| Crystal | Symmetry | Theory | Result |
|---|---|---|---|
| N4 Zn1 Zr6 | Cmcm | r²SCAN | conventional cell volume (44 atoms) 628.3 Å³ |
| F6 Ho1 Rb2 Tl1 | I4/m | r²SCAN | conventional cell volume (Z = 2) 411.2 Å³; volume per atom 20.56 Å³ |
| Hf4 Tl3 | P6/mmm | PET-OMat-S (machine-learned potential) | conventional cell volume (Z = 1) 159.5 Å³ |
| Lu2Ni4InSi3 | P-4m2 | SevenNet-l3i5 (machine-learned potential) | conventional cell volume (10 atoms) 154.0 Å³ |
| Mn2 Si2 Yb1 | I4/mmm | r²SCAN | conventional cell volume (10 atoms) 167.1 Å³; volume per atom 16.71 Å³ |
| In2 S1 Sn1 Te2 | P3m1 | HSE | conventional cell volume 176.1 Å³; number of formula units Z 1; volume per atom 29.34 Å³ |
| As1 Ca1 Ge1 Ru2 | I4mm | r²SCAN+SOC | conventional cell volume (10 atoms) 179.8 Å³; volume per atom 17.98 Å³ |
| Mg1 Na1 O2 Rb1 | C2/c | TM | conventional cell volume 316.0 Å³; number of atoms in the cell 20 |
| Ca1 Y1 Zn1 | I4mm | r²SCAN | conventional cell volume 169.5 Å³; number of atoms in the cell 6 |
| orthorhombic Pt$_3$Si | - | GGA-PBE | conventional cell volume (Z = 4) 242.9 Å³; volume per atom 15.18 Å³ |
| hcp gold | - | PET-MAD-S 1.6 (machine-learned potential) | conventional cell volume (2 atoms) 35.74 Å³; volume per atom 17.87 Å³ |
| Cd1 Ga4 O8 Zn1 | F$\bar{4}$3m | MACE-MPA-0 (machine-learned potential) | conventional cell volume 635.9 Å³; number of formula units Z 4 |